{"compound": "Ti2Pt2SnSi", "space_group": "P-4m2", "method": "r²SCAN", "hole effective mass (harmonic mean over directions) [m₀]": 0.708}